Calculations on Na3HCl2 [P-3m1] with LDA yield a mean electronic relative permittivity of 2.805, a long-wavelength refractive index (mean over directions) of 1.675 and a birefringence (extraordinary less ordinary index) of -0.028. With r2SCAN+rVV10, we obtain for the Bi(0001)/V-terminated V3Si(001) (A15 structure) interface a work of separation of 1.74 J/m², a work of adhesion (at most twice the metal's surface energy) of 0.62 J/m², a contact angle of 0 degrees and a spacing of 1.46 Å. With r2SCAN+SOC, we obtain for La2PtGa [P21/m] a density of states within about 0.2 eV of the Fermi level of 0.800 states/eV per atom. With r²SCAN, we obtain for Zr8Fe3Cu [C222] a magnetisation of 0.22 T and a spin polarisation at Fermi level of -29 %.